Simulation summary

| Crystal | Space group | Functional | Result |
|---|---|---|---|
| orthorhombic RbNi$_{2}$P$_{2}$ | #63 | r2SCAN meta-GGA | unit cell volume 399.6 Å³; number of formula units Z 4; volume per atom 19.98 Å³ |
| monoclinic MnHg$_{2}$In$_{4}$Pb$_{2}$ | #12 | r2SCAN meta-GGA | unit cell volume (18 atoms) 458.3 Å³; volume per atom 25.46 Å³ |
| triclinic YBi$_{17}$In$_{6}$O$_{36}$ | #1 | r²SCANh | unit cell volume (60 atoms) 979.8 Å³; volume per atom 16.33 Å³ |
| LiCdBO3 | P-1 | PET-OMAD-S (machine-learned potential) | unit cell volume 131.7 Å³; number of formula units Z 2; volume per atom 10.98 Å³ |
| tetragonal AgPtAu$_{6}$ | #139 | r2SCAN meta-GGA | unit cell volume (Z = 2) 275.4 Å³; volume per atom 17.21 Å³ |
| monoclinic Nb$_{2}$W$_{5}$ | #12 | DFT (PBEsol) | unit cell volume (14 atoms) 225.4 Å³ |
| B8 AlP | - | SevenNet-0 (machine-learned potential) | unit cell volume 66.50 Å³; number of atoms in the cell 4; volume per atom 16.62 Å³ |
| Fe3Ru3Ag | Pmm2 | r2SCAN meta-GGA | unit cell volume (Z = 5) 471.1 Å³ |
| Heusler TiFe$_{2}$Sn | #225 | HSE06 hybrid DFT | unit cell volume 212.3 Å³; number of formula units Z 4; volume per atom 13.27 Å³ |
| cubic IrCoNiAl | #216 | DFT (PBE) | unit cell volume 200.4 Å³; number of formula units Z 4 |
| orthorhombic Sc$_{3}$Si | #62 | r2SCAN meta-GGA | unit cell volume (Z = 4) 349.9 Å³ |
| monoclinic Tl$_{3}$CuNb$_{2}$Se$_{12}$ | #14 | DFT (PBEsol) | unit cell volume 1855 Å³; number of formula units Z 4 |
| monoclinic HfTaSi$_{2}$O$_{7}$ | #5 | r2SCAN meta-GGA | unit cell volume 258.6 Å³; number of formula units Z 2 |
| cubic CaCo$_{3}$Rh$_{4}$O$_{12}$ | #204 | r²SCAN+U | unit cell volume (40 atoms) 406.4 Å³ |
| cubic ZrRuZnIn | #216 | DFT (PBEsol) | unit cell volume 270.9 Å³; number of atoms in the cell 16 |
| SrAl3Ge | P4/mmm | r2SCAN meta-GGA | unit cell volume (10 atoms) 218.4 Å³; volume per atom 21.84 Å³ |
| tetragonal V$_{2}$WCrN$_{2}$ | #99 | DFT (PBE) | unit cell volume 63.08 Å³; number of formula units Z 1 |
| zinc blende CdTe | - | DFT (PBEsol) | unit cell volume 273.7 Å³; number of formula units Z 4; volume per atom 34.21 Å³ |
| SrPtTl6 | P4/mmm | r2SCAN meta-GGA | unit cell volume 235.6 Å³; number of formula units Z 1 |
| tetragonal Ta$_{7}$Mo | #123 | EAM (force field) | unit cell volume (Z = 1) 141.1 Å³ |
| PbZn4S3Se2 | C2/m | PET-MAD-S 1.6 (machine-learned potential) | unit cell volume (Z = 2) 396.8 Å³ |
| orthorhombic Sc$_{2}$MnRh$_{3}$ | #65 | r2SCAN meta-GGA | unit cell volume (Z = 2) 187.7 Å³ |
| FeSi-type AuBe | - | PBEsol+SOC | unit cell volume (Z = 4) 100.5 Å³ |
| CaAu2Si2 | I4/mmm | TM | unit cell volume (10 atoms) 184.5 Å³ |
| tetragonal Na$_{2}$LaSiO$_{4}$F | #140 | r2SCAN meta-GGA | unit cell volume (36 atoms) 431.6 Å³ |
| orthorhombic V$_{3}$BC | #63 | r2SCAN meta-GGA | unit cell volume (20 atoms) 202.2 Å³ |
| wurtzite BP | #186 | DFT (PBE) | unit cell volume (4 atoms) 46.98 Å³ |
| tetragonal YAu$_{2}$ | #139 | DFT-LDA | unit cell volume (6 atoms) 117.5 Å³; volume per atom 19.58 Å³ |
| monoclinic GaAl$_{2}$P$_{3}$ | #9 | PET-OMAD-S (machine-learned potential) | unit cell volume 488.5 Å³; number of formula units Z 4 |
| monoclinic RbPbMnCl$_{5}$ | #15 | r²SCAN+U+rVV10 | unit cell volume 1022 Å³; number of atoms in the cell 32; volume per atom 31.95 Å³ |
| RbCaInBr6 | P-31c | r²SCAN+rVV10 | unit cell volume 654.3 Å³; number of atoms in the cell 18; volume per atom 36.35 Å³ |
| rhombohedral Mg$_{2}$Hg$_{2}$Se$_{3}$Te | #160 | SOGGA | unit cell volume (hexagonal axes) 692.3 Å³; number of formula units Z 3 |